1. MoF5 (molybdenum pentafluoride) [C2/m, monoclinic]: optB88-vdW computed energy band gap 0.29 eV